At the r2SCAN, at 0 K, by one route level, MgZn4S5 [P3m1] shows a spontaneous polarization Ps of 62.5 μC cm⁻². According to DFT (r2SCAN), YGeF7 [P21] has a spontaneous polarization Ps of 1.2 μC cm⁻², a switching energy barrier ΔE (upper limit) of 4.5 meV atom⁻¹, an upper bound on the polar well depth of 4.5 meV atom⁻¹, an ideal polarisation reversal field (upper limit) of 77.2 MV/cm and a total-energy difference E(nonpolar reference) − E(polar) of 4.5 meV atom⁻¹. At the DFT (r2SCAN) level, Bi2WO6 [Pca21] shows a spontaneous polarization Ps of 72.5 μC cm⁻², a switching energy barrier ΔE (upper limit) of 27.5 meV atom⁻¹, an upper bound on the polar well depth of 27.5 meV atom⁻¹, an ideal polarisation reversal field (upper limit) of 6.9 MV/cm and a total-energy difference E(nonpolar reference) − E(polar) of 27.5 meV atom⁻¹. Measurements on it find a spontaneous polarisation of 42 μC/cm².